formula & space group & method & result & measured \\
\hline
cubic PuNH & F-43m, #216 & r2SCAN & energy above hull 0.0 meV/atom; cohesive energy 4.54 eV/atom; density 11.38 g/cm³ & - \\
rhombohedral HfH2Te & R3m, #160 & r2SCAN & energy above hull 0.0 meV/atom; cohesive energy 3.92 eV/atom; density 9.25 g/cm³; formation energy with spin-orbit coupling -0.587 eV/atom & - \\
rhombohedral MgAl2O4 & R3m, #160 & r2SCAN & energy above hull 48 meV/atom; cohesive energy 6.10 eV/atom; density 3.60 g/cm³ & MgAl2O4 (Fd-3m): cohesive energy 6.101 eV per atom, density 3.6 g/cm³ \\
orthorhombic CsCd2Cl5 & Cmcm, #63 & r2SCAN+rVV10 & energy above hull 44 meV/atom; cohesive energy 2.91 eV/atom; density 4.03 g/cm³ & - \\
monoclinic Cs2Ti2O5 & C2/m, #12 & r2SCAN & energy above hull 0.0 meV/atom; cohesive energy 5.67 eV/atom; density 4.54 g/cm³ & - \\
monoclinic KPuBr4 & C2/m, #12 & r2SCAN+rVV10 & energy above hull 71 meV/atom; cohesive energy 3.67 eV/atom; density 4.65 g/cm³; formation energy with spin-orbit coupling -1.889 eV/atom & - \\
trigonal BaInAs & P3m1, #156 & r2SCAN+rVV10 & energy above hull 113 meV/atom; cohesive energy 3.55 eV/atom; density 5.59 g/cm³ & - \\
orthorhombic Ca2ZnMoN4 & Pmn2_1, #31 & r2SCAN & energy above hull 41 meV/atom; cohesive energy 4.69 eV/atom; density 4.11 g/cm³ & - \\
orthorhombic TlAtCl4 & Fddd, #70 & r2SCAN+rVV10 & energy above hull 0.0 meV/atom; density 4.73 g/cm³; formation energy with spin-orbit coupling -0.775 eV/atom & - \\
monoclinic K3Np(PO4)2 & P2_1/m, #11 & r2SCAN & energy above hull 0.0 meV/atom; cohesive energy 5.35 eV/atom; density 4.48 g/cm³; formation energy with spin-orbit coupling -2.730 eV/atom & - \\
monoclinic C16H12BrNO3 & P2_1, #4 & r2SCAN+rVV10 & energy above hull 256 meV/atom; cohesive energy 5.20 eV/atom; density 1.73 g/cm³ & - \\
monoclinic MnInCl6 & C2, #5 & r2SCAN+U+rVV10 & energy above hull 17 meV/atom; density 3.21 g/cm³ & - \\
trigonal Cs2NaRuCl6 & P-3m1, #164 & r2SCAN+rVV10 & energy above hull 5 meV/atom; cohesive energy 3.48 eV/atom; density 3.59 g/cm³ & - \\
LaInS3 & P21/m & r2SCAN & energy above hull 45 meV/atom; cohesive energy 4.65 eV/atom; density 4.85 g/cm³ & LaInS3 (orthorhombic, Pbam): density 4.73 g/cm³ (directly measured density) \\
rhombohedral K4CdF6 & R-3c, #167 & r2SCAN & energy above hull 4 meV/atom; cohesive energy 3.71 eV/atom; density 3.29 g/cm³ & - \\
monoclinic Ag3Mg2P5O16 & P2/c, #13 & r2SCAN & energy above hull 3 meV/atom; cohesive energy 5.03 eV/atom; density 3.83 g/cm³ & - \\